First-principles data

Compound, Symmetry, Theory, Remark, Result
"a-SnO2–Ga2O3–In2O3 (61.1 mol% SnO2, 20.1 mol% Ga2O3, 18.8 mol% In2O3)", -, r²SCAN+rVV10, a learned potential made the glass, mass density ρm 6.409 g/cm3; Young's modulus E 124.098 GPa; mean coordination of the cations 5.509; avg. bond length 2.054 Å; formation energy per atom -1.828 eV/atom
SrCaYRuO6, Pc, r²SCAN, -, mass per unit volume 5.20 g/cm3; energy above the lowest-energy combination of other phases 17 meV per atom; cohesive energy of the solid 5.84 eV/atom
Rb2BaThS4, P2/m, r²SCAN, -, mass per unit volume 4.290 g/cm3; mean nearest-neighbour (NN) spacing 2.998 Å; unit-cell edge length a 7.747 Å; length of lattice vector b 4.367 Å; unit cell dimension c 8.056 Å; angle β between the conventional lattice vectors a and c 108.3 deg
amorphous Si79B21 oxynitride with 29% N, -, r²SCAN+rVV10, a learned potential made the glass, mass density ρm 2.376 g/cm3; Young's modulus E 96.4 GPa; mean coordination of the cations 3.76; avg. bond length 1.621 Å; formation energy per atom -2.25 eV/atom
"a-SiO2–MgO–La2O3 (85.6 mol% SiO2, 11.3 mol% MgO, 3.1 mol% La2O3)", -, a learned potential, -, ρ_mass 2.510 g/cm3; total atom concentration 67.472 atoms/nm³; average cation CN 4.196
CeBr3Cl, C2/m, r²SCAN+rVV10, -, mass per unit volume 4.23 g/cm3
BiGaTiS5, P2_1/m, r²SCAN+rVV10, -, mass per unit volume 4.37 g/cm3; energy above the lowest-energy combination of other phases 69 meV per atom; cohesive energy of the solid 4.13 eV/atom
Cu7Au6, R-3m, r²SCAN, -, mass per unit volume 14.51 g/cm3; cohesive energy of the solid 3.68 eV/atom; DOS(EF) 0.31 per eV per atom
InRuO4, P2_1/c, r²SCAN, -, mass per unit volume 6.61 g/cm3; energy above the lowest-energy combination of other phases 5 meV per atom; cohesive energy of the solid 4.71 eV/atom
a-Al0.46La0.24Y0.19B0.11O0.73N0.51, -, r²SCAN+rVV10, a learned potential made the glass, mass density ρm 4.461 g/cm3; Young's modulus E 106.672 GPa; mean coordination of the cations 4.893; avg. bond length 2.152 Å; formation energy per atom -2.547 eV/atom
TaZn, Pmna, r²SCAN, -, mass per unit volume 13.15 g/cm3; energy above the lowest-energy combination of other phases 32 meV per atom; cohesive energy of the solid 4.83 eV/atom; DOS(EF) 0.52 per eV per atom
amorphous Fe83B17, -, r²SCAN, a learned potential made the glass, mass density ρm 7.418 g/cm3; CN_avg 12.339; avg. bond length 2.490 Å; formation energy per atom 0.045 eV/atom
MnFe3N4, P-43m, r²SCAN, -, mass per unit volume 5.32 g/cm3; cohesive energy of the solid 4.76 eV/atom; DOS(EF) 0.321 per eV per atom
RuTeS, Pnma, r²SCAN+rVV10, -, mass per unit volume 7.18 g/cm3; energy above the lowest-energy combination of other phases 216 meV per atom; cohesive energy of the solid 4.45 eV/atom
TiMn4Mo, F-43m, r²SCAN, -, mass per unit volume 8.223 g/cm3; mean nearest-neighbour (NN) spacing 2.469 Å; unit-cell edge length a 6.647 Å; average distance from the Mn site to its 6 nearest neighbors 2.350 Å
SrCuCrAs2, F222, r²SCAN, -, mass per unit volume 5.710 g/cm3; mean nearest-neighbour (NN) spacing 2.641 Å; mean interatomic distance between strontium and its 20 nearest neighbouring atoms 3.636 Å